Simulation summary

GFN1-xTB (tight binding) run on CSi3 [P-3m1] finished: cell volume (Z = 2) = 130.3 Å³, volume per atom = 16.29 Å³
r2SCAN+rVV10 run on Al1 I3 O9 [P63] finished: cell volume (Z = 2) = 357.0 Å³, volume per atom = 13.73 Å³
GGA-PBEsol run on Cd2Hg5S7 [R3m] finished: cell volume (hexagonal axes, Z = 3) = 1063 Å³
PET-OMAD-S (machine-learned potential) run on B1 Ga2 In3 P6 [P3m1] finished: cell volume (12 atoms) = 254.9 Å³
r²SCAN run on Al2 Au2 Cu5 [C2/m] finished: cell volume = 248.2 Å³, number of atoms in the cell = 18
GGA-PBEsol run on Cl1 Na1 O2 [C2/c] finished: cell volume = 240.7 Å³, number of formula units Z = 4
GGA-PBEsol run on Ba2 Li1 O4 Sc1 [P4/mmm] finished: cell volume = 133.8 Å³, number of formula units Z = 1, volume per atom = 16.73 Å³
GGA-PBE run on Al3 Mn1 Ni4 [Im-3m] finished: cell volume = 194.2 Å³, number of atoms in the cell = 16, volume per atom = 12.14 Å³
r²SCAN run on Al8 Pt6 Si1 [R-3] finished: cell volume (hexagonal axes, 45 atoms) = 711.7 Å³, volume per atom = 15.81 Å³
r2SCAN+rVV10 run on Se4 Sn1 Zr1 [C2/m] finished: cell volume (12 atoms) = 314.5 Å³, volume per atom = 26.21 Å³
r2SCAN+rVV10 run on Br4 Cs1 Na1 Zn1 [P21/m] finished: cell volume (14 atoms) = 453.3 Å³, volume per atom = 32.38 Å³
LDA run on As3 Cs1 Hg4 [P4/mmm] finished: cell volume (Z = 1) = 204.3 Å³
HSE run on N4 Nb1 V3 [I4/mmm] finished: cell volume (Z = 2) = 144.4 Å³
MACE-MPA-0+D3(BJ) (machine-learned potential) run on Al1 Nb1 O8 Si2 [I-4m2] finished: cell volume (24 atoms) = 238.0 Å³
AM05 run on Pd1 Si1 Ti1 [P63mc] finished: cell volume (Z = 2) = 88.50 Å³, volume per atom = 14.75 Å³
HSE run on Mg2La2Ag3AuIn2 [C2] finished: cell volume (20 atoms) = 481.8 Å³